Compound; Symmetry; Case; Method; Theoretical band gap E_g [eV]
KCrO2; R-3m, #166; -; HSE06; 4.79
KYF4; R-3m; (11-20) surface, 7.9 Å film; HSE06@PBE; 8.50